Calculated properties

hexagonal LuNaO2 (P6_3/mmc, No. 194), +1% uniaxial strain along [1-100] / DFT (PBEsol) / theoretical Eg (direct) 3.343 eV
cubic CaH6Ni2Sr (Fm-3m, No. 225) / r2SCAN meta-GGA / minimum plasma energy over polarizations 5.05 eV / median-to-maximum ratio of the plasma frequencies along the three principal axes 1 / α_sol (flat surface) 42 % / light transmittance τv of a layer of thickness 200 nm under daylight illumination 5 % / plasmonic figure of merit −ε′/ε″ at 555 nm 0.00 / reflectance at 555 nm 12 %
CoFe3V2(PO4)6 (P1) / r2SCAN+U / valence band edge splitting ΔEv between spin channels 0.02 eV / CBM offset between the two spin channels 0.59 eV
La2MgTiO6 (R-3) / r2SCAN meta-GGA / valence-band hole effective mass within the ab plane 3.1 m_e / hole eff. mass (c direction) 0.79 m_e
monoclinic Al3GaN4 (Cm, No. 8), N-on-Ga antisite defect / r2SCAN with HSE06 band edges / (-/2-) charge transition level above the VBM 3.59 eV / (-/2-) charge transition level below the CBM 1.30 eV / (2-/3-) charge transition level above the VBM 4.00 eV / (2-/3-) charge transition level below the CBM 0.89 eV
tetragonal GaPd3Pt12 (P4/mmm, No. 123) / r2SCAN meta-GGA / mean atoms-in-molecules (AIM) basin volume for Pd 13.5 Å³ / mean atoms-in-molecules (AIM) basin volume for Pt 15.9 Å³ / mean atoms-in-molecules (AIM) basin volume for Ga 10.0 Å³
trigonal Ag2BaS2 (P-3m1, No. 164), H in an interstitial position / HSE06 hybrid DFT / (+/-) charge transition level above the VBM 1.51 eV / (+/-) charge transition level below the CBM 0.45 eV
hexagonal Mg2Tl (P-62m, No. 189) / r2SCAN meta-GGA (remark: metallic, and in good metals electrons carry most of the heat) / electronic part of the thermal conductivity at room temperature derived from the electrical resistivity via the W–F law 33 W/(m·K) / Pugh ratio (K/G) 2.91 / longitudinal wave velocity 3.24 km/s / transverse acoustic velocity 1.57 km/s / mean sound velocity vm 1.77 km/s / Debye temperature (ΘD) 185 K / minimum phonon thermal conductivity 0.44 W/(m·K)
orthorhombic Ge3SnTe4 (Pmn2_1, No. 31) / r2SCAN+rVV10 / electron effective mass along a 0.31 m_e / electron effective mass me* along the b direction 0.44 m_e / effective electron mass in the c direction 0.60 m_e
Sr2Pd2Si (Fdd2) / r2SCAN meta-GGA / imaginary part of the interband dielectric function at 0.5 eV 48 / imaginary part of the interband dielectric function at 0.75 eV 36 / imaginary part of the interband dielectric function at 1 eV 40 / imaginary part of the interband dielectric function at 1.25 eV 30 / imaginary part of the interband dielectric function at 1.5 eV 23 / imaginary part of the interband dielectric function at 2 eV 14
monoclinic O10RaW3 (P2_1/c, No. 14) / r2SCANh / net spin moment 0.00 μB per atom
NbRhAu (I4mm), (110) surface, 7.1 Å film / r2SCAN meta-GGA / near-Fermi-level density of states (DOS, window half-width ≈ 0.2 eV) 0.711 states/eV per atom
Y3NiIr (C2/m) / r2SCAN meta-GGA / real part of the dielectric function at 633 nm -0.23 / ε″(633 nm) 18
WSe2(0001) on SnWO4(010) / r2SCAN+rVV10 / work of separation 0.21 J m⁻² / d_min (film–substrate) 3.58 Å / dipole-induced potential shift at the interface -0.09 eV
orthorhombic CuGaSSe (I2_12_12_1, No. 24) / r2SCAN meta-GGA / DOS-weighted average of E − E_VBM over occupied Se 4p states -3.80 eV / n(S 3p) per atom summed over filled states 4.7 / DOS-weighted average of E − E_VBM over occupied S 3p states -4.39 eV
tetragonal MgO10Pa4 (I4/m, No. 87) / r2SCAN meta-GGA / modulus of the Pa atomic spin moment with SO coupling 0.24 μB / net μ_spin (SOC) 1.29 μB per formula unit